| Formula | Symmetry | Case | Functional | Remark | Result |
|---|---|---|---|---|---|
| Ba1 F2 O7 Si2 Y2 | P-1 | silicon-site phosphorus, Wyckoff 2i, x = 0.37, y = 0.75, z = 0.57, growth conditions giving the defect its lowest formation energy | r2SCAN with HSE06 band edges | - | defect formation energy at the valence band maximum (q = +1) -3.27 eV; defect formation energy at the valence band maximum (q = -1) 7.48 eV; defect formation energy at the valence band maximum (q = -2) 13.34 eV; defect formation energy at the valence band maximum (q = -3) 19.15 eV |
| 10H-carborundum | P3m1 | carbon-site aluminum, Wyckoff position 1b at (1/3, 2/3, 0.18), growth conditions that minimize the defect formation energy | r2SCAN with HSE06 band edges | - | defect formation energy at the valence band maximum (q = +2) 5.02 eV; defect formation energy at the valence band maximum (q = +1) 5.87 eV; defect formation energy at the valence band maximum (q = -1) 9.70 eV |
| monoclinic ZrO2 | P21/c | Cl on O's site, site 4e at 0.43 0.17 0.66, in the growth that favours it most | r2SCAN with HSE06 band edges | further charges may be stable | defect formation energy at the valence band maximum (q = +1) -1.96 eV; defect formation energy at the valence band maximum (q = 0) 2.85 eV; defect formation energy at the valence band maximum (q = -1) 8.05 eV |
| Sr4O(SeO3)Se2 | Pm | O vacancy, site 1a at 0.88 0 0.59, in the growth that favours it most | r2SCAN with HSE06 band edges | further charges may be stable | defect formation energy at the valence band maximum (q = -4) 9.08 eV |
| Ag2GaAlTe4 | I-4 | Ag on Ga's site, in the growth that favours it most | r2SCAN+rVV10 with HSE06 band edges | further charges may be stable | defect formation energy at the valence band maximum (q = -1) 1.35 eV; defect formation energy at the valence band maximum (q = -2) 2.22 eV |
| Cu2 Hf1 Se1 Te2 | C2/m | copper-on-hafnium antisite, at the chemical potential limit most favorable to the defect | r2SCAN with HSE06 band edges | further charges may be stable | defect formation energy at the valence band maximum (q = -1) 1.82 eV; defect formation energy at the valence band maximum (q = -2) 1.90 eV; defect formation energy at the valence band maximum (q = -3) 2.77 eV |
| LaPdSbO6 | P312 | Pd vacancy, in equilibrium with the phases into which the crystal would decompose | r2SCAN with HSE06 band edges | further charges may be stable | defect formation energy at the valence band maximum (q = +2) 5.09 eV; defect formation energy at the valence band maximum (q = +1) 4.59 eV; defect formation energy at the valence band maximum (q = 0) 5.86 eV; defect formation energy at the valence band maximum (q = -1) 7.48 eV; defect formation energy at the valence band maximum (q = -2) 9.29 eV; defect formation energy at the valence band maximum (q = -4) 13.34 eV |
| tetragonal sodium tetrahydridoborate | P4_2/nmc | sodium-site strontium, chemical potentials set by the host's decomposition products | r2SCAN with HSE06 band edges | - | defect formation energy at the valence band maximum (q = +1) -3.54 eV; defect formation energy at the valence band maximum (q = 0) 2.92 eV; defect formation energy at the valence band maximum (q = -1) 10.02 eV; defect formation energy at the valence band maximum (q = -2) 18.34 eV |
| platinum triiodide | C2/c | iodine-site bromine, Wyckoff site 8f, x = 0.13, y = 0.43, z = 0.14, chemical potentials fixed by the decomposition phases | r2SCAN+rVV10 with HSE06 band edges | - | defect formation energy at the valence band maximum (q = 0) 0.65 eV |
| In1 La1 S3 | Pnma | vacant lanthanum site, at the chemical potential limit most favorable to the defect | r2SCAN with HSE06 band edges | further charges may be stable | defect formation energy at the valence band maximum (q = +1) 1.30 eV; defect formation energy at the valence band maximum (q = -1) 1.82 eV; defect formation energy at the valence band maximum (q = -3) 3.90 eV |
| Fe2 Si1 Ti1 | Fm-3m | silicon-site nitrogen, at the chemical potential limit most favorable to the defect | r2SCAN with HSE06 band edges | - | defect formation energy at the valence band maximum (q = -1) 7.67 eV |
| Ge1 In2 Se1 | I-42d | germanium-site boron, at the chemical potential limit most favorable to the defect | r2SCAN+rVV10 with HSE06 band edges | - | defect formation energy at the valence band maximum (q = 0) 1.95 eV; defect formation energy at the valence band maximum (q = -1) 1.99 eV |
| o-trizirconium tetranitride | - | vacant zirconium site, 4c position, (x, y, z) = (0.23, 0.25, 0.85), μi fixed by equilibrium with the crystal's decomposition products | r2SCAN with HSE06 band edges | - | defect formation energy at the valence band maximum (q = +2) 4.43 eV; defect formation energy at the valence band maximum (q = +1) 5.78 eV; defect formation energy at the valence band maximum (q = 0) 6.60 eV; defect formation energy at the valence band maximum (q = -1) 7.41 eV; defect formation energy at the valence band maximum (q = -4) 8.90 eV |
| ordered In1.5Ga0.5O3 | Ia-3 | oxygen-site nitrogen, at the chemical potential limit most favorable to the defect | r2SCAN with HSE06 band edges | - | defect formation energy at the valence band maximum (q = +3) -0.96 eV; defect formation energy at the valence band maximum (q = +2) 0.17 eV; defect formation energy at the valence band maximum (q = 0) 2.85 eV; defect formation energy at the valence band maximum (q = -1) 4.87 eV |
| Ca1 Mg1 Se2 | R-3m | vacant calcium site, at the chemical potential limit most favorable to the defect | r2SCAN with HSE06 band edges | - | defect formation energy at the valence band maximum (q = +2) 0.95 eV; defect formation energy at the valence band maximum (q = 0) 2.15 eV; defect formation energy at the valence band maximum (q = -1) 2.32 eV; defect formation energy at the valence band maximum (q = -2) 2.88 eV |
| F6 Sn1 Zr1 | P2/c | tin interstitial, at the chemical potential limit most favorable to the defect | r2SCAN+rVV10 with HSE06 band edges | - | defect formation energy at the valence band maximum (q = +4) -5.44 eV; defect formation energy at the valence band maximum (q = +3) -3.89 eV; defect formation energy at the valence band maximum (q = +2) -2.87 eV; defect formation energy at the valence band maximum (q = 0) 3.02 eV; defect formation energy at the valence band maximum (q = -1) 6.92 eV |
| chalcopyrite silver selenogallate | - | vacant gallium site, at the chemical potential limit most favorable to the defect | r2SCAN with HSE06 band edges | - | defect formation energy at the valence band maximum (q = +2) 1.89 eV; defect formation energy at the valence band maximum (q = +1) 2.12 eV; defect formation energy at the valence band maximum (q = -2) 3.17 eV; defect formation energy at the valence band maximum (q = -3) 4.39 eV |
| ZrMo2O8 | C2/m | Cl on O's site, site 4i at 0.39 0 0.63, in the growth that favours it most | r2SCAN+rVV10 with HSE06 band edges | - | defect formation energy at the valence band maximum (q = +1) -1.85 eV; defect formation energy at the valence band maximum (q = 0) 1.53 eV; defect formation energy at the valence band maximum (q = -1) 6.00 eV |
| BiIn2GaS6 | P21/m | In vacancy, site 2e at 0.24 0.25 0.78, in the growth that favours it most | r2SCAN+rVV10 with HSE06 band edges | - | defect formation energy at the valence band maximum (q = +3) -0.18 eV; defect formation energy at the valence band maximum (q = +2) 0.43 eV; defect formation energy at the valence band maximum (q = +1) 0.49 eV; defect formation energy at the valence band maximum (q = 0) 2.34 eV; defect formation energy at the valence band maximum (q = -1) 3.21 eV; defect formation energy at the valence band maximum (q = -3) 5.95 eV |
| SrSnS3 | Pnma | Sr on Sn's site, in the growth that favours it most | r2SCAN with HSE06 band edges | - | defect formation energy at the valence band maximum (q = -2) 4.23 eV |
| barium zirconium oxide | I4/mcm | vacant zirconium site, at the chemical potential limit most favorable to the defect | r2SCAN with HSE06 band edges | - | defect formation energy at the valence band maximum (q = +1) 4.77 eV; defect formation energy at the valence band maximum (q = 0) 6.09 eV; defect formation energy at the valence band maximum (q = -1) 7.82 eV; defect formation energy at the valence band maximum (q = -2) 9.54 eV; defect formation energy at the valence band maximum (q = -4) 11.74 eV |
| Ge1 O14 Ti3 Y4 | R-3m | vacant germanium site, at the chemical potential limit most favorable to the defect | r2SCAN with HSE06 band edges | - | defect formation energy at the valence band maximum (q = +1) 4.39 eV; defect formation energy at the valence band maximum (q = 0) 6.01 eV; defect formation energy at the valence band maximum (q = -1) 7.71 eV; defect formation energy at the valence band maximum (q = -2) 9.79 eV; defect formation energy at the valence band maximum (q = -3) 11.60 eV |
| Cu2 Mg1 O4 | I4_1/a | magnesium-site aluminum, chemical potentials set by the host's decomposition products | r2SCAN with HSE06 band edges | - | defect formation energy at the valence band maximum (q = +1) -0.21 eV; defect formation energy at the valence band maximum (q = 0) 1.79 eV |
| calcium thiocyanate | C2/c | sulfur-site phosphorus, chemical potentials set by the host's decomposition products | r2SCAN with HSE06 band edges | - | defect formation energy at the valence band maximum (q = +3) 1.93 eV; defect formation energy at the valence band maximum (q = +2) 1.93 eV; defect formation energy at the valence band maximum (q = +1) 2.29 eV; defect formation energy at the valence band maximum (q = 0) 3.38 eV; defect formation energy at the valence band maximum (q = -1) 5.54 eV |
| defect chalcopyrite ZnGa2Se4 | I-4 | Ga vacancy, site 2b at 0 0 0.5, in the growth that favours it most | r2SCAN with HSE06 band edges | further charges may be stable | defect formation energy at the valence band maximum (q = -3) 6.43 eV |
| Al4SnO7 | Pmn21 | interstitial O, in the growth that favours it most | r2SCAN with HSE06 band edges | - | defect formation energy at the valence band maximum (q = +2) 3.25 eV; defect formation energy at the valence band maximum (q = +1) 3.24 eV; defect formation energy at the valence band maximum (q = 0) 3.11 eV; defect formation energy at the valence band maximum (q = -1) 5.80 eV; defect formation energy at the valence band maximum (q = -2) 7.64 eV |
| orthorhombic dicalcium germanide | - | germanium-site arsenic, at the chemical potential limit most favorable to the defect | r2SCAN with HSE06 band edges | - | defect formation energy at the valence band maximum (q = +1) -0.31 eV; defect formation energy at the valence band maximum (q = 0) 0.42 eV |
| Mg3 P8 Si6 | P4_332 | phosphorus-site carbon, growth environment most conducive to this defect, lattice site 8c (0.35, 0.35, 0.35) | r2SCAN with HSE06 band edges | - | defect formation energy at the valence band maximum (q = +1) 2.30 eV; defect formation energy at the valence band maximum (q = 0) 2.97 eV; defect formation energy at the valence band maximum (q = -1) 3.65 eV |
| Ga1 Ge1 N1 Sr2 | P2_1/m | germanium-site boron, at the chemical potential limit most favorable to the defect | r2SCAN with HSE06 band edges | further charges may be stable | defect formation energy at the valence band maximum (q = 0) 3.95 eV; defect formation energy at the valence band maximum (q = -1) 3.99 eV |
| Ba5 O9 Pt2 | P321 | vacant oxygen site, at (0.18, 0.49, 0.47), Wyckoff 6g, synthesis conditions most conducive to this defect | r2SCAN with HSE06 band edges | further charges may be stable | defect formation energy at the valence band maximum (q = +1) 0.16 eV; defect formation energy at the valence band maximum (q = 0) 1.16 eV |
| Cd1 Te3 Zn2 | Cc | cadmium-site indium, at the chemical potential limit most favorable to the defect | r2SCAN+rVV10 with HSE06 band edges | - | defect formation energy at the valence band maximum (q = +1) -0.71 eV; defect formation energy at the valence band maximum (q = -1) 2.82 eV |
| rock-salt SrTe | Fm-3m | Li on Sr's site, in the growth that favours it most | r2SCAN+rVV10 with HSE06 band edges | further charges may be stable | defect formation energy at the valence band maximum (q = +1) 1.75 eV; defect formation energy at the valence band maximum (q = 0) 1.30 eV; defect formation energy at the valence band maximum (q = -1) 1.61 eV |